Computed values

NaP4N7 (C2/c, monoclinic), temperature: 300 by DFT-HSE06 -> lattice thermal conductivity in its best direction at 300 K by the Boltzmann equation in HSE06 28.78 W/(m K), mean lattice thermal conductivity with one isotope of each element at 300 K by the Boltzmann equation in HSE06 18.73 W/(m K), share of the heat-carrying phonons' scattering that is by four-phonon collisions at 300 K by the Boltzmann equation in HSE06 10.1 %, free path beyond which half of the heat is carried at 300 K by the Boltzmann equation in HSE06 82.0 nm, lattice thermal conductivity along a at 300 K by the Boltzmann equation in HSE06 12.12 W/(m K), lattice thermal conductivity along b at 300 K by the Boltzmann equation in HSE06 16.49 W/(m K)